Calculated properties

zinc silicate (Zn2SiO4) (Pbam, no. 55); vdW-DF2; volume of the conventional unit cell: 140.2 Å³; number of atoms in the cell: 14
dinickel phosphide (Ni2P) (Fm-3m, no. 225); r²SCAN+rVV10; volume of the conventional unit cell (12 atoms): 139.7 Å³
diindium tritelluride (In2Te3) (Imm2, no. 44); DFT-PBE; volume of the conventional unit cell: 381.1 Å³; number of formula units Z: 2
tellurium disulfide (TeS2) (C2, no. 5); r²SCAN+D3(BJ) (remark: doubtful: it relaxed to a cell whose proportions differ from the given one's by over 8%); volume of the conventional unit cell: 162.5 Å³; number of formula units Z: 2
Zr2CrGe2 (P4/mbm, no. 127); DFT (r2SCAN); volume of the conventional unit cell (10 atoms): 180.6 Å³
Fe2NiSn (P4/mmm); hybrid DFT (HSE06); volume of the conventional unit cell: 56.56 Å³; number of atoms in the cell: 4
HfTi2Al4 (I4/mmm, no. 139); r²SCAN+SOC; volume of the conventional unit cell: 237.0 Å³; number of atoms in the cell: 14
brucite MgH2O2 (P-3m1); r²SCAN+rVV10; volume of the conventional unit cell (Z = 1): 38.67 Å³
HgGe2SnTe5 (P3m1); rev-vdW-DF2; volume of the conventional unit cell (Z = 1): 258.1 Å³
GaSc2AlO6 (R3, no. 146); DFT-PBEsol; volume of the conventional unit cell (hexagonal axes): 306.1 Å³; number of formula units Z: 3
TiGeO4 (Cmmm, no. 65); DFT-PBEsol; volume of the conventional unit cell (12 atoms): 119.1 Å³
Cs2W3O9(TeO3) (P63); PBE+D3; volume of the conventional unit cell: 590.4 Å³; number of formula units Z: 2
RbLi11TaSb3S16 (P21, no. 4); r²SCAN+rVV10; volume of the conventional unit cell: 1471 Å³; number of atoms in the cell: 64
Sr2Ti3SnO9 (Pm); DFT (r2SCAN); volume of the conventional unit cell (15 atoms): 185.5 Å³
SnC2N4 (Pn-3m, no. 224); DFT (LDA); volume of the conventional unit cell: 383.0 Å³; number of formula units Z: 2; volume per atom: 27.36 Å³
MgAl2P2S (Pmn21, no. 31); HSEsol; volume of the conventional unit cell: 251.0 Å³; number of formula units Z: 2
La7Ti8Sb9O48 (P3, no. 143); hybrid DFT (HSE06); volume of the conventional unit cell: 974.2 Å³; number of atoms in the cell: 72
barium chromate (BaCrO4) (I41/a, no. 88); DFT-PBE; volume of the conventional unit cell: 387.4 Å³; number of atoms in the cell: 24; volume per atom: 16.14 Å³
KBiSTe (P21/m, no. 11); PET-OMAD-S+D3(BJ) (machine-learned potential); volume of the conventional unit cell: 234.0 Å³; number of formula units Z: 2
Sn4C2TeSe (P-6m2); DFT-PBEsol; volume of the conventional unit cell: 158.4 Å³; number of formula units Z: 1
In2SeS (P3m1); MACE-MPA-0+D3(BJ) (machine-learned potential); volume of the conventional unit cell: 458.8 Å³; number of atoms in the cell: 16; volume per atom: 28.67 Å³
Sr2Pt4Al3Ge (P-4m2, no. 115); DFT (r2SCAN); volume of the conventional unit cell (Z = 1): 196.7 Å³
WMoSi3C5 (R3m); DFT (r2SCAN); volume of the conventional unit cell (hexagonal axes, 30 atoms): 341.2 Å³; volume per atom: 11.37 Å³
B2 NiMn; SevenNet-0 (machine-learned potential); volume of the conventional unit cell: 24.80 Å³; number of atoms in the cell: 2
Cd2Hg2ZnSe5 (Cm, no. 8); MACE-MPA-0 (machine-learned potential); volume of the conventional unit cell (20 atoms): 582.0 Å³
KPdRhF6 (P4mm, no. 99); DFT (r2SCAN); volume of the conventional unit cell (9 atoms): 139.6 Å³
NbCo4Al3 (I4/mmm); DFT-PBEsol; volume of the conventional unit cell (Z = 2): 192.8 Å³
Pt2SeSO8 (Amm2); PBE0-1/3; volume of the conventional unit cell (Z = 2): 278.2 Å³
HfZrSe4 (Pc, no. 7); PET-OMAD-S (machine-learned potential); volume of the conventional unit cell: 267.5 Å³; number of atoms in the cell: 12; volume per atom: 22.29 Å³
Pb2HfO6 (Pbcn, no. 60); DFT (r2SCAN); volume of the conventional unit cell (36 atoms): 475.2 Å³
Y4As2S3 (P-6m2); DFT-PBEsol; volume of the conventional unit cell (9 atoms): 221.2 Å³
LaYCu2 (P4/mmm, no. 123); DFT-PBEsol; volume of the conventional unit cell: 86.03 Å³; number of atoms in the cell: 4; volume per atom: 21.51 Å³